DFT results

hybrid DFT (HSE06) gives KLi2As (#166) a unit cell volume (hexagonal axes, Z = 3) of 283.7 Å³.
PET-OMat-S (machine-learned potential) predicts that SrCu2S2 (#139) has a unit cell volume (Z = 2) of 179.6 Å³ and a volume per atom of 17.96 Å³.
r2SCAN+rVV10 gives AgAlGeSe4 (#82) a cell volume of 347.6 Å³ and a number of formula units Z of 2.
DFT (r2SCAN) predicts that Nb2Si3C5 (#160) has a volume of the unit cell (hexagonal axes) of 356.1 Å³ and a number of atoms in the cell of 30.
DFT (PBEsol) gives CoCdCr4O8 (#216) (remark: not the ground state) a unit-cell volume of 603.1 Å³, a number of formula units Z of 4 and a volume per atom of 10.77 Å³.
TM gives MgGa2 (#166) a cell volume V (hexagonal axes, 9 atoms) of 185.0 Å³ and a volume per atom of 20.55 Å³.
DFT (r2SCAN) gives Pr6Fe13Zn (#140) a unit cell volume of 1533 Å³ and a number of formula units Z of 4.
r2SCAN+D3(BJ)-ATM gives Ag2ZnSiTe4 (#121) a unit cell volume of 472.2 Å³ and a number of formula units Z of 2.
hybrid DFT (HSE06) gives SiO2 (Ama2) a cell volume V (Z = 8) of 374.9 Å³.
r2SCAN+rVV10, at 300 K with vibrations predicts that rock salt lead(II) selenide has a unit cell volume of 235.9 Å³, a number of atoms in the cell of 8 and a volume per atom of 29.49 Å³.
PET-OMAD-S+D3(BJ) (machine-learned potential) gives Zr2Sn2S7Se (#156) a unit cell volume (12 atoms) of 253.4 Å³.
DFT (r2SCAN) gives Sc4W2Si3C3 (#15) a volume of the conventional unit cell (Z = 4) of 699.8 Å³ and a volume per atom of 14.58 Å³.
r2SCAN+rVV10 gives HfZrRuCo (#216) a conventional cell volume of 265.4 Å³ and a number of formula units Z of 4.
DFT (r2SCAN) gives La2CoAg (#160) a cell volume V (hexagonal axes) of 323.5 Å³, a number of formula units Z of 3 and a volume per atom of 26.96 Å³.
PET-OMAD-S (machine-learned potential) predicts that sudburyite (PdSb) (P63/mmc) has a unit cell volume of 80.68 Å³ and a number of formula units Z of 2.
r2SCAN+D3(BJ) gives C3H3FN2O3 (#11) a volume of the unit cell of 252.4 Å³ and a number of atoms in the cell of 24.
r2SCAN+rVV10 gives Ru2In3 (#139) a cell volume V of 174.2 Å³ and a number of formula units Z of 2.
DFT (r2SCAN) predicts that Zn2Ga3AlO8 (R-3m) has a cell volume V (hexagonal axes) of 423.8 Å³, a number of formula units Z of 3 and a volume per atom of 10.09 Å³.
r2SCAN+U predicts that Ca3FeAlZr2SiO12 (#122) has a unit cell volume (160 atoms) of 1974 Å³.
DFT (PBEsol) gives Sr2PbS3 (#15) a unit cell volume of 634.2 Å³ and a number of formula units Z of 4.
DFT (PBEsol) gives HfAgCuIn (#216) a conventional cell volume (Z = 4) of 275.9 Å³ and a volume per atom of 17.24 Å³.
revTPSS predicts that SnTiO2Se (Pmm2) has a volume of the conventional unit cell (Z = 1) of 85.95 Å³.
hybrid DFT (HSE06) predicts that strontium pyrotantalate (Sr2Ta2O7) (#63) has a volume of the unit cell (44 atoms) of 616.4 Å³.
DFT (r2SCAN) gives Nb3Ir2Pd (P4/mmm) a cell volume of 95.76 Å³ and a number of formula units Z of 1.